{"formula": "ZrNbCSi", "sg": "R3m", "xc": "MACE-MPA-0 (machine-learned potential)", "unit cell volume (hexagonal axes, 12 atoms) [Å³]": 183.9}
{"formula": "rhombohedral KHCl2", "sg": "R-3m", "xc": "LDA", "unit cell volume (hexagonal axes, 12 atoms) [Å³]": 334.5, "volume per atom [Å³]": 27.87}